{"formula": "La2PoI2", "sg": "P-3m1", "xc": "r2SCAN+rVV10, harmonic, at constant volume", "harmonic heat capacity CV at 298 K (r2SCAN) [J/(mol K)]": 122.5}
{"formula": "intermetallic Ba2Pd4In3Sn", "sg": "P-4m2, tetragonal", "xc": "r2SCAN meta-GGA", "ΔE_hull [meV per atom]": 23, "cohesive energy (E_coh) [eV atom⁻¹]": 3.79, "N(EF) [per eV per atom]": 0.51, "band value of the electronic specific heat coefficient [mJ/(mol K²)]": 12.0, "density ρ [g/cm3]": 7.83, "E_form (SOC) [eV atom⁻¹]": -0.692}
{"formula": "intermetallic ScHfCu4", "sg": "P4/mmm, tetragonal", "xc": "r2SCAN meta-GGA", "ΔE_hull [meV per atom]": 17, "cohesive energy (E_coh) [eV atom⁻¹]": 4.53, "N(EF) [per eV per atom]": 0.30, "band value of the electronic specific heat coefficient [mJ/(mol K²)]": 4.32, "density ρ [g/cm3]": 8.91, "E_form (SOC) [eV atom⁻¹]": -0.200}
{"formula": "Ti2CoSi2 (titanium cobalt silicide)", "sg": "P4/mbm, tetragonal", "xc": "r2SCAN meta-GGA", "ΔE_hull [meV per atom]": 52, "cohesive energy (E_coh) [eV atom⁻¹]": 5.41, "N(EF) [per eV per atom]": 0.33, "band value of the electronic specific heat coefficient [mJ/(mol K²)]": 3.85, "density ρ [g/cm3]": 5.15}
{"formula": "B19 PtV", "case": "uniaxially strained by +1.2% along [100]", "xc": "PBEsol+DMFT", "Sommerfeld coefficient γ [mJ/(mol K²)]": 6.828}
{"formula": "NbPt", "sg": "P4/mmm", "xc": "r2SCAN meta-GGA", "lowest optical-branch frequency at the BZ center (negative for an imaginary mode) [cm⁻¹]": 140.7, "orientation-averaged linear thermal expansion coefficient αL(300 K) [ppm/K]": 7.629, "CTE perpendicular to c at 300 K [ppm/K]": 8.372, "linear thermal expansion coefficient parallel to the c axis at 300 K [ppm/K]": 6.144, "thermodynamic Grüneisen parameter γth at 300 K": 2.298, "Cp (300 K) [J/(mol K)]": 49.08}
{"formula": "amorphous 41ZrO2·33SiO2·26HfO2", "xc": "r2SCAN+rVV10", "remark": "a learned potential made the glass", "S_vib at T = 300 K [k_B per atom]": 2.13, "zero point energy EZP [meV per atom]": 79.7}
{"formula": "intermetallic Pd12Pt3Au", "sg": "P4/mmm, tetragonal", "xc": "r2SCAN meta-GGA", "ΔE_hull [meV per atom]": 7, "cohesive energy (E_coh) [eV atom⁻¹]": 4.38, "N(EF) [per eV per atom]": 1.33, "band value of the electronic specific heat coefficient [mJ/(mol K²)]": 50.2, "density ρ [g/cm3]": 14.1, "E_form (SOC) [eV atom⁻¹]": -0.034}
{"formula": "1T-titanium diselenide (TiSe2)", "case": "[1-100], [0001] shear strain component = +4.5%", "xc": "PBEsol+DMFT", "Sommerfeld coefficient γ [mJ/(mol K²)]": 1.713}
{"formula": "inverse perovskite Ba3SiO", "xc": "r2SCAN, quasi-harmonic to first order, at constant pressure, with the electrons' part, if any", "CP (r²SCAN, T = 300 K) [J/(mol K)]": 122.0}
{"formula": "ScZrCS", "sg": "P-6m2", "xc": "r2SCAN meta-GGA", "ΔE_hull [meV per atom]": 44, "cohesive energy (E_coh) [eV atom⁻¹]": 6.60, "N(EF) [per eV per atom]": 0.47, "band value of the electronic specific heat coefficient [mJ/(mol K²)]": 4.44, "density ρ [g/cm3]": 4.86}
{"formula": "Sc4Cr2Ga3C3 (scandium chromium gallium carbide)", "sg": "C2/c, monoclinic", "xc": "r2SCAN meta-GGA", "ΔE_hull [meV per atom]": 44, "cohesive energy (E_coh) [eV atom⁻¹]": 5.06, "N(EF) [per eV per atom]": 0.31, "band value of the electronic specific heat coefficient [mJ/(mol K²)]": 8.8, "density ρ [g/cm3]": 5.07}